First-principles data

LiSr<sub>2</sub>AgSb<sub>2</sub> (space group P-6m2) was studied in r²SCAN+D4, where its cell volume V equals 168.6 Å³ and its number of formula units Z equals 1.

Ga<sub>7</sub>P<sub>2</sub>AsSb<sub>4</sub> (space group R3m) was studied in GGA-PBEsol, where its unit cell volume (hexagonal axes) equals 1059 Å³ and its number of formula units Z equals 3.

Within DFT-LDA, Li<sub>2</sub>Mg<sub>2</sub>SbBi (space group P4mm) is found to have a volume of the unit cell (6 atoms) of 139.7 Å³.

Cs<sub>4</sub>Sr<sub>4</sub>P<sub>2</sub>BiAs (space group I4mm) was studied in r²SCAN+D3(BJ), where its unit cell volume equals 997.7 Å³ and its number of formula units Z equals 2.

Y4IrTe3 (space group I4/mmm) was studied in PET-OMAD-S (machine-learned potential), where its volume of the unit cell (32 atoms) equals 852.9 Å³.

Within GGA-PBEsol, bcc Ag is found to have a volume of the unit cell of 34.04 Å³ and a number of atoms in the cell of 2.

Within r²SCAN, TaTi3 (space group I4/mmm) is found to have a volume of the conventional unit cell (Z = 2) of 140.5 Å³ and a volume per atom of 17.56 Å³.

Pt<sub>2</sub>P (space group Fm-3m) was studied in PET-OMat-S (machine-learned potential), where its cell volume V (12 atoms) equals 191.1 Å³ and its volume per atom equals 15.93 Å³.